Simulation summary

formula  symmetry  method  result
Cs4CrAgAs2  Imm2  DFT (r2SCAN)  unit cell volume (32 atoms) 1195 Å³; volume per atom 37.33 Å³
Ga4Se3S  Cm  DFT (LDA)  unit cell volume 366.6 Å³; number of formula units Z 2